At the HSE06 level, Mn on Cu's site in Cu2MoSe4 (P-42m) shows a transition level above valence band (+1/0) of 0.29 eV, a transition level below conduction band (+1/0) of 1.06 eV, a transition level above valence band (0/-1) of 1.15 eV and a transition level below conduction band (0/-1) of 0.20 eV. According to r2SCAN with HSE06 band edges, a Cd-site vacancy in cubic ordered Cd₀.₁₂₅Zn₀.₈₇₅Se (#216) (remark: further charges may be stable) has a transition level above valence band (-1/-2) of 0.98 eV and a transition level below conduction band (-1/-2) of 1.24 eV. At the HSE06 level, a Hf-on-Ba antisite in tetragonal Ba3 Hf2 O7 (#139) (Wyckoff 4e, x = 0, y = 0, z = 0.19) (remark: further charges may be stable) shows a transition level above valence band (+2/+1) of 4.40 eV, a transition level below conduction band (+2/+1) of 0.78 eV, a transition level above valence band (+1/0) of 4.45 eV and a transition level below conduction band (+1/0) of 0.73 eV. At the HSE06 level, F on O's site in BaIn2O4 (P21/c) (site 4e at 0.09 0.69 0.45) shows a transition level above valence band (+1/0) of 2.78 eV and a transition level below conduction band (+1/0) of 0.00 eV. According to DD-RSH-CAM, a N substitutional on Se in monoclinic ordered CuGa₀.₅Al₀.₅SeS (#5) (remark: further charges may be stable) has a transition level above valence band (0/-1) of 1.19 eV and a transition level below conduction band (0/-1) of 1.64 eV. According to HSE06, interstitial Se in cubic ordered Mg₀.₂₅Zn₀.₇₅Se (#215) (remark: further charges may be stable) has a transition level above valence band (+2/0) of 0.45 eV and a transition level below conduction band (+2/0) of 2.19 eV. At the r2SCAN with HSE06 band edges level, Si vacancy in β-Y2Si2O7 (C2/m) (remark: further charges may be stable) shows a transition level above valence band (+1/0) of 2.47 eV, a transition level below conduction band (+1/0) of 4.12 eV, a transition level above valence band (0/-1) of 2.76 eV, a transition level below conduction band (0/-1) of 3.83 eV, a transition level above valence band (-1/-2) of 3.00 eV and a transition level below conduction band (-1/-2) of 3.59 eV. According to DD-RSH-CAM, a Cl substitutional on O in trigonal Ba1 O6 Sb2 (#162) (remark: further charges may be stable) has a transition level above valence band (+1/-1) of 5.89 eV and a transition level below conduction band (+1/-1) of 0.91 eV. At the r²SCAN level, a Cd–P defect pair (Cd_Ga–P_N) in wurtzite GaN (#186) (remark: Cd_Ga–P_N can rearrange into a lower defect) shows a transition level above valence band (0/-1) of 0.89 eV. According to HSE06, an O-site vacancy in monoclinic Ba1 O8 P2 Si1 (#12) (Wyckoff position 4i (0.32, 0, 0.88)) (remark: further charges may be stable) has a transition level above valence band (+2/0) of 2.71 eV, a transition level below conduction band (+2/0) of 4.68 eV, a transition level above valence band (0/-2) of 6.86 eV and a transition level below conduction band (0/-2) of 0.54 eV. At the DD-RSH-CAM level, an O-site vacancy in orthorhombic F1 O1 Y1 (#62) shows a transition level above valence band (+2/+1) of 4.84 eV, a transition level below conduction band (+2/+1) of 3.67 eV, a transition level above valence band (+1/0) of 5.71 eV and a transition level below conduction band (+1/0) of 2.80 eV. At the DD-RSH-CAM level, W on Nb's site in Cu3NbSe2S2 (Cmm2) (remark: further charges may be stable) shows a transition level above valence band (+1/0) of 1.69 eV, a transition level below conduction band (+1/0) of 1.09 eV, a transition level above valence band (0/-1) of 2.60 eV and a transition level below conduction band (0/-1) of 0.18 eV.